As measured, unstrained CuAlO2 (delafossite, R-3m) has a thermal conductivity of 3.5 W/(m K) (298 K) and a thermal conductivity of 3.5 W/(m K) (298 K, bulk material). We ran DFT-PBEsol on 3R-CuAlO2 (uniaxial strain ε = -0.75% along [11-20]) and found that its minimum optical phonon frequency ω_min at the Γ point (imaginary modes negative) is 151.3 cm⁻¹, its average lattice thermal conductivity at 300 K is 64.06 W m⁻¹ K⁻¹, its lattice thermal conductivity κ_⊥ (normal to c) at 300 K is 58.74 W m⁻¹ K⁻¹, its c-axis lattice thermal conductivity at 300 K is 74.71 W m⁻¹ K⁻¹ and its average κ_L at 300 K (isotopically pure) is 64.96 W m⁻¹ K⁻¹.
Measurements on unstrained InP (F-43m) find a bulk modulus of 72.5 GPa. When zinc-blende InP (F-43m, No. 216) (-0.5% isotropic strain within the (001) plane) is calculated with DFT-PBEsol, the bulk modulus B is 68 GPa.